DFT results

compound  symmetry  case  method  remark  result  measured
2H-silver aluminium oxide  -  +2% strain applied along the [0001] axis  HSE  -  theoretical minimum direct band gap 3.710 eV  -
SnZnSe2  P3m1  -  GW (G₀W₀@HSE06)  -  theoretical minimum direct band gap 1.384 eV  -
Zr2Sn3S10  No. 164  -  HSE06+D3(BJ)  -  theoretical minimum direct band gap 2.243 eV; VRH shear modulus G 29.41 GPa; VRH Young's modulus 72.23 GPa; second-order elastic constant C11 148.8 GPa; second-order elastic constant C12 35.17 GPa; second-order elastic constant C13 13.84 GPa  -
double perovskite NaLa2TaO6  -  +2.4% (100) biaxial strain  HSE  -  theoretical minimum direct band gap 5.701 eV  -
In2Si2P3Br3  -  ultrathin sheet, lattice fixed to that of Al2Si2P3Br3  GW (G₀W₀@r2SCAN)  -  theoretical minimum direct band gap 2.936 eV  -
HgP2  Cm  (11-20) surface, 6.7 Å film  HISS+SOC  doubtful: the gap is so narrow that the bands may be crossed or inverted  theoretical minimum direct band gap 0.259 eV  -
AuBiW2O8  No. 2  -  HSEsol  -  theoretical minimum direct band gap 3.122 eV; hole effective mass (harmonic mean over directions) 2.437 m0; VRH shear modulus G 44.89 GPa; VRH Young's modulus 117.7 GPa; Hill-averaged Poisson ratio 0.310; vL (polycrystal) 4.221 km s⁻¹  -
rock salt indium mononitride  No. 225  -1.6% (110) biaxial strain  LDA  -  theoretical minimum direct band gap 1.288 eV  unstrained InN (P63mc): band gap = 0.7 eV (approximate)